formula  space group  theory  result
BeNiLiSi  F-43m, No. 216  r²SCAN  unit cell volume 161.4 Å³; number of formula units Z 4; volume per atom 10.09 Å³
Al4MgSr  F-43m, No. 216  OFR2  cell volume (Z = 4) 502.2 Å³; volume per atom 20.92 Å³
CoCuLaP2  I-4m2, No. 119  PET-OMat-S (machine-learned potential)  unit cell volume (Z = 2) 162.1 Å³
InCu3CaS4  Ama2, No. 40  r²SCAN  unit cell volume 704.1 Å³; number of atoms in the cell 36
Zn16IrY2  R3m, No. 160  r²SCAN  unit cell volume (hexagonal axes, 57 atoms) 879.5 Å³
KPbSb  P4/nmm  PET-OMAD-S (machine-learned potential)  volume of the unit cell 230.0 Å³; number of formula units Z 2
SrCaTi2O6  P4/mmm  MACE-MPA-0 (machine-learned potential)  unit-cell volume 120.1 Å³; number of formula units Z 1
Ru2As2TeSe  P-1, No. 2  HSE  unit cell volume 221.2 Å³; number of atoms in the cell 12
Al4Ga2InScO12  P1, No. 1  MACE-MPA-0 (machine-learned potential)  cell volume 222.7 Å³; number of formula units Z 1
YRuRhB2  I-4m2  r²SCAN  unit-cell volume 141.7 Å³; number of formula units Z 2
RhSn2  I4/mcm  optB88-vdW  unit-cell volume 254.4 Å³; number of formula units Z 4
Pt2CoFe3  P4/mmm, No. 123  MACE-MPA-0 (machine-learned potential)  unit cell volume 80.00 Å³; number of formula units Z 1
AuSb2  Fm-3m, No. 225  GGA-PBE  unit-cell volume 332.5 Å³; number of atoms in the cell 12
NbCr6Sn5Ge  P-6m2  GGA-PBEsol  conventional cell volume (Z = 1) 206.2 Å³
Ni5Au  P4/mmm  GGA-PBEsol  cell volume (Z = 1) 69.54 Å³
Hf2MnSrS6  C2/m, No. 12  r²SCAN  volume of the unit cell 497.8 Å³; number of atoms in the cell 20
beta-AlNi  -  r²SCAN  unit-cell volume (2 atoms) 23.48 Å³
Bi2Sn7Pt3  P3m1, No. 156  r²SCAN  unit-cell volume 303.1 Å³; number of formula units Z 1; volume per atom 25.26 Å³
TiZr2HfO8  Cm, No. 8  GGA-PBEsol  cell volume V 321.4 Å³; number of atoms in the cell 24
InAlSc3N5  Cm, No. 8  r²SCAN  unit cell volume (20 atoms) 222.6 Å³
ZrHf3N4  Cmmm, No. 65  PET-MAD-S 1.6 (machine-learned potential)  unit-cell volume (16 atoms) 188.2 Å³; volume per atom 11.76 Å³
Hg3CdSe2STe  Cm, No. 8  GGA-PBEsol  volume of the unit cell (16 atoms) 465.8 Å³
Cu5MnSc6O13  P-6m2  r²SCAN+U  cell volume 313.0 Å³; number of formula units Z 1; volume per atom 12.52 Å³
AlYCO  P6_3mc, No. 186  AM05  conventional cell volume (Z = 2) 106.0 Å³